Calculated properties

- tetragonal Au4 Cr1 (I4/m, #87): r²SCAN shear modulus 37.2 GPa, modulus of elasticity in tension 103 GPa, Poisson ratio (ν) 0.38, density 16.3 g/cm3, bulk modulus of elasticity 144 GPa, universal anisotropy index (5G_V/GR + KV/KR − 6) 0.55
- tetragonal Au1 Ir1 N1 Sr2 (P4/mmm, #123): r²SCAN width of the hyperbolic frequency range 0.00 eV, interband ε2 averaged over 800–2500 nm 7.8
- hexagonal Mn1 Na6 S4 (P6_3mc, #186): HSE high-frequency dielectric constant 3.55, refr. index 1.88, birefringence 0.018, sub-bandgap reflectance 0.094, optical polarizability 26.3 Å³ per formula unit
- CaMgSe2 (R3m): WC orientationally averaged effective hole mass (harmonic average) 0.381 m_0